Calculated properties

r²SCAN gives a small electron polaron in cesium nitrite [P3121] an E_ST of 1.29 eV, a level position below the CBM of 2.69 eV, a distortion energy E_dist of 1.40 eV and a migration barrier of 0.41 eV.

HSE gives Pd3Ni13 [P-6m2] (at p = 5 GPa) a net magnetic moment μ of 0.8 Bohr magnetons per atom.

r2SCAN+rVV10 gives SrCeP2 [R-3m] a hull distance of 0.0 meV/atom, a cohesive energy (E_coh) of 4.85 eV/atom and a theoretical density of 4.54 g/cc.

r2SCAN+rVV10 with HSE06 band edges gives RbKS [Pnma] (remark: only lower bounds) a p-type doping limit above the VBM of -0.16 eV and an n-type pinning energy below the conduction band minimum of -0.10 eV.

r2SCAN + SOC gives valence-band holes in yttrium(III) selenide [C2/m] a S (600 K, doping 1e+18 cm⁻³) of 578 uV/K, a S (600 K, doping 1e+19 cm⁻³) of 381 uV/K, a S (600 K, doping 1e+20 cm⁻³) of 198 uV/K and a S (600 K, doping 1e+21 cm⁻³) of 71 uV/K.

r2SCAN+rVV10 predicts that Ag2HgGeTe3Se [Cm] has a DOS effective mass m_d* of the conduction band of 0.14 m0, an effective density of states in the conduction band at 300 K of 1.4e+18 cm^-3, a CB1–CB2 separation of 1.09 eV, a hole effective mass m_p* of 0.36 m0, a valence band DOS mass of 0.58 m0 and a valence band effective density of states N_v at 300 K of 1.1e+19 cm^-3.

r²SCAN gives Sr2AgGe3 [Fmmm] a cell volume per atom of 25 Å³/atom.

r2SCAN+rVV10 predicts that ZrHSeI [R3m] has a calculated smallest direct gap of 2.14 eV and a calculated E_g (with SOC) of 1.73 eV.

HSE predicts that valence-band holes in LiHoS2 [R-3m] has a S (300 K, doping 1e+18 cm⁻³) of 574 uV/K, a S (300 K, doping 1e+19 cm⁻³) of 376 uV/K, a S (300 K, doping 1e+20 cm⁻³) of 179 uV/K and a S (300 K, doping 1e+21 cm⁻³) of 58 uV/K.

r²SCAN gives TaPd6Pt [I4/mmm] an average partial charge on tantalum by Bader partitioning of 1.75 e, an average partial charge on palladium by Bader partitioning of -0.17 e and an average partial charge on platinum by Bader partitioning of -0.71 e.

r2SCAN+U predicts that Ca15NiIr4O24 [P2] has a stiffness matrix element C44 of 63.8 GPa, a stiffness matrix element C55 of 59.1 GPa, a stiffness matrix element C66 of 30.3 GPa, a stiffness matrix element C15 of 25.6 GPa, a stiffness matrix element C25 of -17.1 GPa and a stiffness matrix element C35 of 29.7 GPa.

r2SCAN+rVV10 predicts that Ba2YAlTe5 [Cmc21] has an excess energy of the non-polar reference phase over the polar crystal of 150 meV/atom.

r2SCAN and r2SCAN+rVV10 predicts that ordered CdTe0.5S0.5 [P-4m2] has a highest polar longitudinal optical phonon frequency of 272 cm-1.

r²SCAN gives ordered Cd0.5Zn0.5Te [Pmm2] a cell volume per atom of 32 Å³/atom.

r2SCAN with HSE06 band edges gives a H_i center in Zn2TaN3 [Cmc21] a transition level (+/−) above E_v of 2.70 eV and a transition level (+/−) below E_c of 0.79 eV.

r²SCAN predicts that LaPd2P [Cmcm] has an average interband ε₂ between 800 and 2500 nm of 22.